YAg2 (space group I4/mmm); r2SCAN; states at the Fermi level per eV per atom of its element (Y 4d) 0.66; states at the Fermi level per eV per atom of its element (Ag 4d) 0.024
PdPtTe4 (space group P2/m); r2SCAN+rVV10; states at the Fermi level per eV per atom of its element (Pd 4d) 0.39; states at the Fermi level per eV per atom of its element (Pt 5d) 0.28; states at the Fermi level per eV per atom of its element (Te 5s) 0.036; states at the Fermi level per eV per atom of its element (Te 5p) 0.45
MoCo2Ru (space group Pmm2); r2SCAN; states at the Fermi level per eV per atom of its element (Mo 4d) 0.47; states at the Fermi level per eV per atom of its element (Co 3d) 0.71; states at the Fermi level per eV per atom of its element (Ru 4d) 0.95
Fe2RhIr (space group P4/mmm); r2SCAN; states at the Fermi level per eV per atom of its element (Fe 3d) 0.18; states at the Fermi level per eV per atom of its element (Rh 4d) 0.40; states at the Fermi level per eV per atom of its element (Ir 5d) 0.19
Sr2Pd2Ge3 (space group Cmcm); r2SCAN; states at the Fermi level per eV per atom of its element (Sr 4d) 0.34; states at the Fermi level per eV per atom of its element (Pd 4d) 0.29; states at the Fermi level per eV per atom of its element (Ge 4s) 0.029; states at the Fermi level per eV per atom of its element (Ge 4p) 0.49
LaNiPtAl (space group R3m); r2SCAN; states at the Fermi level per eV per atom of its element (La 5d) 0.64; states at the Fermi level per eV per atom of its element (La 4f) 0.097; states at the Fermi level per eV per atom of its element (Ni 3d) 0.38; states at the Fermi level per eV per atom of its element (Pt 5d) 0.19; states at the Fermi level per eV per atom of its element (Al 3p) 0.64
Pd3PtGa (space group Pnma); r2SCAN; states at the Fermi level per eV per atom of its element (Pd 4d) 0.80; states at the Fermi level per eV per atom of its element (Pt 5d) 0.84; states at the Fermi level per eV per atom of its element (Ga 4s) 0.12; states at the Fermi level per eV per atom of its element (Ga 4p) 0.19
Zr5Ir3 (space group P6_3/mcm); r2SCAN; states at the Fermi level per eV per atom of its element (Zr 4d) 0.94; states at the Fermi level per eV per atom of its element (Ir 5d) 0.23
ScRh4Si2 (space group Pnma); r2SCAN; states at the Fermi level per eV per atom of its element (Sc 3d) 0.28; states at the Fermi level per eV per atom of its element (Rh 4d) 0.47; states at the Fermi level per eV per atom of its element (Si 3p) 0.16
Cu3Ag3Zn2 (space group Pm); r2SCAN; states at the Fermi level per eV per atom of its element (Cu 3d) 0.078; states at the Fermi level per eV per atom of its element (Ag 4d) 0.041; states at the Fermi level per eV per atom of its element (Zn 3d) 0.005
Ca2La2Pd3 (space group R-3m); r2SCAN; states at the Fermi level per eV per atom of its element (Ca 3d) 0.47; states at the Fermi level per eV per atom of its element (La 5d) 1.00; states at the Fermi level per eV per atom of its element (La 4f) 0.10; states at the Fermi level per eV per atom of its element (Pd 4d) 0.12
TiNbPd4 (space group Pmmm); r2SCAN; states at the Fermi level per eV per atom of its element (Ti 3d) 1.17; states at the Fermi level per eV per atom of its element (Nb 4d) 1.27; states at the Fermi level per eV per atom of its element (Pd 4d) 0.24